Calculated properties

TaVO4 (Cmmm) was studied in CHGNet 0.3.0 (machine-learned potential) (remark: not the ground state), where its conventional cell volume (12 atoms) equals 138.6 Å³.

Na2ZnO2 (I4/mmm) was studied in SevenNet-0 (machine-learned potential), where its conventional cell volume equals 148.4 Å³ and its number of formula units Z equals 2.

Ag2Au (R-3m) was studied in MACE-MPA-0 (machine-learned potential), where its unit cell volume (hexagonal axes) equals 161.7 Å³ and its number of formula units Z equals 3.

GeNi4Y (P6_222) was studied in r2SCAN, where its cell volume equals 247.1 Å³ and its number of atoms in the cell equals 18.

Cu2InLa8 (C2/m) was studied in r2SCAN, where its unit cell volume equals 681.3 Å³ and its number of formula units Z equals 2.

Within r²SCAN+rVV10, Al5GaSb6 (P31m) is found to have a cell volume of 348.7 Å³ and a number of formula units Z of 1.

CuFe3O12Sr4 (Im-3m) was studied in r²SCAN+U, where its unit cell volume (Z = 2) equals 456.0 Å³.

Co3Sn2 (Pnma) was studied in r2SCAN, where its unit cell volume (20 atoms) equals 305.8 Å³ and its volume per atom equals 15.29 Å³.